When Na2SnTeO6 [R3] (+2% strain along the [0001] axis, no transverse cell relaxation) is calculated with PBEsol, the strain energy E_s is 1.311 meV atom⁻¹ and the longitudinal stress in uniaxial tension (+) or compression (−) is 1.554 GPa.
We ran r2SCAN on In2GaAlAs3P [Cm] (+1% biaxial strain in the (001) plane) and found that its strain energy E_s is 1.848 meV atom⁻¹ and its average of the two in-plane principal stresses (tension taken as positive) is 1.180 GPa.
When In5Ga2AlN8 [P3m1] ([1-100]–[11-20] shear strain: +2.25%) is calculated with PBEsol, the strain energy E_s is 1.436 meV atom⁻¹ and the shear stress is 1.487 GPa.
When Ca3Mg2Au2P4 [P-3m1] ([0001]–[1-100] shear strain: +1.2%) is calculated with GAM, the strain energy E_s is 0.264 meV atom⁻¹ and the shear stress is 0.334 GPa.
When GaBP2 [P3m1] (under biaxial strain of +1.6% in the (10-10) plane) is calculated with r2SCAN, the strain energy E_s is 7.018 meV atom⁻¹ and the average of the two in-plane principal stresses (tension taken as positive) is 4.373 GPa.
We ran PBEsol on PbB2SnO6 [R-3] ([0001] axis strained uniaxially by +2%) and found that its strain energy E_s is 1.100 meV atom⁻¹ and its longitudinal stress in uniaxial tension (+) or compression (−) is 1.471 GPa.
We ran PET-OMat-S+D3(BJ) (machine-learned potential) on bismuthinite (Bi2S3) [Pnma] (+3.6% shear strain between [010] and [100]) and found that its strain energy E_s is 1.910 meV atom⁻¹ and its shear stress is 0.598 GPa.
We ran r2SCAN on Rh4CuAl5 [P4/mmm] (under biaxial strain of +1.2% in the (001) plane) and found that its strain energy E_s is 3.929 meV atom⁻¹ and its average of the two in-plane principal stresses (tension taken as positive) is 3.928 GPa.
We ran PBEsol on KAuSe2 [P4/mbm] (under biaxial strain of -3% in the (100) plane) and found that its strain energy E_s is 9.925 meV atom⁻¹ and its average of the two in-plane principal stresses (tension taken as positive) is -2.001 GPa.
When A15 V3Pt ((001)-plane biaxial strain: +2.4%, cell clamped out of plane) is calculated with MEAM (force field), the strain energy E_s is 22.79 meV atom⁻¹ and the average of the two in-plane principal stresses (tension taken as positive) is 10.13 GPa.
When CdHgS2 [Pna21] (under biaxial strain of -0.75% in the (001) plane) is calculated with Stillinger-Weber (force field), the strain energy E_s is 1.140 meV atom⁻¹ and the average of the two in-plane principal stresses (tension taken as positive) is -0.979 GPa.
When metacinnabar (HgS) ([110]–[001] shear strain: +2.4%) is calculated with PBEsol, the strain energy E_s is 1.095 meV atom⁻¹ and the shear stress is 0.581 GPa.
We ran PET-OMAD-S (machine-learned potential) on RuPt2Al4 [R-3m] (+2% uniaxial strain along [0001]) and found that its strain energy E_s is 4.111 meV atom⁻¹ and its longitudinal stress in uniaxial tension (+) or compression (−) is 4.270 GPa.
We ran r2SCAN on ZrGeO4 [Cmmm] ((010)-plane biaxial strain: -2.25%, cell clamped out of plane) and found that its strain energy E_s is 27.05 meV atom⁻¹ and its average of the two in-plane principal stresses (tension taken as positive) is -17.69 GPa.
We ran SevenNet-0 (machine-learned potential) on D022 VPt3 [I4/mmm] ([001] axis strained uniaxially by -3%) and found that its strain energy E_s is 4.750 meV atom⁻¹ and its longitudinal stress in uniaxial tension (+) or compression (−) is -3.209 GPa.
We ran r2SCAN+D3(BJ) on SbS [P-3m1] (+0.5% biaxial strain in the (0001) plane) and found that its strain energy E_s is 0.363 meV atom⁻¹ and its average of the two in-plane principal stresses (tension taken as positive) is 0.453 GPa.
We ran SevenNet-0 (machine-learned potential) on Ca2Cu3PdGe2P2 [C2] (under biaxial strain of +1.6% in the (001) plane) and found that its strain energy E_s is 1.986 meV atom⁻¹ and its average of the two in-plane principal stresses (tension taken as positive) is 1.182 GPa.
We ran SevenNet-l3i5 (machine-learned potential) on W3Au [Pm-3n] (-0.8% uniaxial strain along [111]) and found that its strain energy E_s is 0.312 meV atom⁻¹ and its longitudinal stress in uniaxial tension (+) or compression (−) is -0.765 GPa.
When AgZnPO4 [I-4] ((001)-plane biaxial strain: +1.6%, cell clamped out of plane) is calculated with PBEsol+U, the strain energy E_s is 3.728 meV atom⁻¹ and the average of the two in-plane principal stresses (tension taken as positive) is 2.572 GPa.
When chalcopyrite ZnSnAs2 [I-42d] (-2.4% uniaxial strain along [001], other dimensions held) is calculated with PET-OMat-S+D3(BJ) (machine-learned potential), the strain energy E_s is 3.816 meV atom⁻¹ and the longitudinal stress in uniaxial tension (+) or compression (−) is -2.061 GPa.
When Ga3AlPAs3 [Pmm2] (under biaxial strain of +3% in the (001) plane) is calculated with r2SCAN, the strain energy E_s is 15.04 meV atom⁻¹ and the average of the two in-plane principal stresses (tension taken as positive) is 3.495 GPa.
When AlCu [P6/mmm] (+2.4% strain along the [1-100] axis, no transverse cell relaxation) is calculated with r2SCAN (remark: doubtful), the strain energy E_s is 5.003 meV atom⁻¹.
We ran PET-MAD-S 1.6 (machine-learned potential) on wurtzstannite Cu2CdGeS4 (under biaxial strain of +1% in the (010) plane) and found that its strain energy E_s is 1.441 meV atom⁻¹ and its average of the two in-plane principal stresses (tension taken as positive) is 1.152 GPa.
We ran PET-OMAD-S (machine-learned potential) on 6H-SiC ([11-20]–[1-100] shear strain: +3.6%) and found that its strain energy E_s is 7.365 meV atom⁻¹ and its shear stress is 6.354 GPa.